Computed values

crystal	space group	system	method	maximum PF/τ at 300 K [×10¹⁰ W/(m K² s)]	maximum PF/τ at 600 K [×10¹⁰ W/(m K² s)]	maximum PF/τ at 900 K [×10¹⁰ W/(m K² s)]
CsAs3O8	C2/c, monoclinic	electrons in the conduction band	r2SCAN with spin–orbit coupling	2.9	7.9	14
SrHfV2O8	C2/m, monoclinic	electrons in the conduction band	HSE06 with spin–orbit coupling	5.8	13	18